First-principles data

r2SCAN meta-GGA predicts that tetragonal Ac1 Cu2 F8 Na1 (I422, tetragonal) has an electron density-of-states effective mass of 27 mₑ, an effective conduction band density of states (300 K) of 3.5e+21 per cm³, a ΔE to next CB (same spin) of 0.00 eV, a m*_DOS,h of 21 mₑ, a hole effective density of states (Nv) at 300 K of 2.4e+21 per cm³ and a splitting between the top valence band and the next same-spin band of 0.00 eV.

r²SCAN+rVV10 predicts that tetragonal Ca11 Na1 Sb6 (P4/nmm, tetragonal) (remark: the magnetic order is undecided) has a largest atomic magnetic moment of 0.10 μ_B, a magnetization of 0.02 T and an absolute DOS spin polarization at E_F of 33 %.

PBEsol+SOC gives trigonal Cd1 Hg1 Mn2 Te4 (P3m1, trigonal) (remark: not the ground state) a density of states within about 0.2 eV of the Fermi energy of 0.054 states/eV per atom, a maximum spin magnetic moment on a single atom of 4.329 μ_B and a maximum absolute site-resolved orbital moment m_orb of 0.024 μ_B.

DFT-LDA gives tetragonal Au1 Sb4 (I41/a, tetragonal) a density of states within about 0.2 eV of the Fermi energy of 0.544 states/eV per atom.

r2SCAN meta-GGA gives TlNiAsO4 (R-3) an average volume per atom of 15.4 Å³ per atom.

DFT (PBEsol) gives tetragonal Mo3 Ta4 (I4/mmm, tetragonal) a density of states within about 0.2 eV of the Fermi energy of 0.802 states/eV per atom.

r2SCAN meta-GGA predicts that Pt3InB (R-3m) has a mean Bader atomic volume of platinum of 19.2 Å³, a mean Bader atomic volume of indium of 16.4 Å³ and a mean Bader atomic volume of boron of 6.2 Å³.

r2SCAN meta-GGA predicts that tetragonal Rh1 Ru4 Y5 (P4/mmm, tetragonal) has an ε_2^inter(0.5 eV) of 50, an ε_2^inter(0.75 eV) of 16, an ε_2^inter(1 eV) of 8.0, an ε_2^inter(1.25 eV) of 8.8, an ε_2^inter(1.5 eV) of 11 and an ε_2^inter(2 eV) of 11.